{"formula": "Bi7SbSe12", "sg": "Pm", "xc": "DD-r²SCANH", "calculated band gap [eV]": 1.4}
{"formula": "ZrSe2S", "sg": "P21/m", "case": "at 300 K", "xc": "r²SCAN+rVV10", "lattice thermal conductivity within one 100 nm grain (a) [W/(m K)]": 2.7, "lattice thermal conductivity within one 100 nm grain (b) [W/(m K)]": 4.3, "lattice thermal conductivity within one 100 nm grain (c) [W/(m K)]": 0.43}
{"formula": "Ba3Zn2In3", "sg": "Cmcm", "xc": "DFT (r2SCAN)", "reflectance (450 nm) [%]": 52, "reflectance (550 nm) [%]": 45, "reflectance (633 nm) [%]": 48, "reflectance (650 nm) [%]": 50}
{"formula": "Rb3Au3Zn4", "sg": "P-3m1", "case": "spin-orbit: if heavy", "xc": "the Boltzmann equation for a metal (on r²SCAN's electron-phonon coupling, with PBEsol's spin-orbit correction)", "phonon-limited resistivity at 300 K in r2SCAN, with any correction for spin-orbit coupling [μΩ cm]": 28.26, "phonon-limited resistivity at 300 K along the best direction [μΩ cm]": 18.92, "ratio of the highest to the lowest resistivity by direction": 118.28, "mean free path of electrons at 300 K in r2SCAN, with any correction for spin-orbit coupling [nm]": 9.1, "Drude lifetime of the electrons at 300 K in r2SCAN, with any correction for spin-orbit coupling [fs]": 9.3, "resistivity at 300 K of a square wire 8 nm wide in r2SCAN, with any correction for spin-orbit coupling [μΩ cm]": 30.6}
{"formula": "Na2ZrSe2S", "sg": "C2/m", "xc": "DFT (r2SCAN)", "nearest neighbours (Zr–S) [Å]": 2.59, "nearest neighbours (Zr–Se) [Å]": 2.70, "nearest neighbours (Na–S) [Å]": 2.83, "nearest neighbours (Na–Se) [Å]": 2.90}
{"formula": "ScZrZn3", "sg": "Cmcm", "xc": "DFT (r2SCAN)", "nearest neighbours (Zn–Zn) [Å]": 2.45, "nearest neighbours (Sc–Zn) [Å]": 2.85, "nearest neighbours (Zr–Zn) [Å]": 2.94}
{"formula": "CoIn", "sg": "P6/mmm", "xc": "DFT (r2SCAN)", "states at the Fermi level per eV per atom of its element (Co 3d)": 0.69, "states at the Fermi level per eV per atom of its element (In 5s)": 0.025, "states at the Fermi level per eV per atom of its element (In 5p)": 0.30}
{"formula": "Al3O3N", "sg": "Pnma", "xc": "DFT (r2SCAN)", "calculated band gap [eV]": 5.0}